Calculated properties

AgCoCl3 in Cmc21 by PET-OMat-S+D3(BJ) (machine-learned potential) (remark: without LO-TO splitting) => top zone-centre optical mode 323 1/cm
monoclinic VTaSb$_4$ in Cm, no. 8 by DFT (r2SCAN) => incompressibility 91 GPa
tetragonal Pt$_6$Sr$_2$BAs in I4mm, no. 107 by DFT (r2SCAN) => Im ε$_{inter}$ at ħω = 3 eV 12, Im ε$_{inter}$ at ħω = 5 eV 5.1
trigonal SnMnBaF$_6$ in P3, no. 143 by r²SCAN + SOC => magnetocrystalline anisotropy energy per unit volume 0.016 MJ/m³, magnetic anisotropy energy (MAE) 0.014 meV per magnetic atom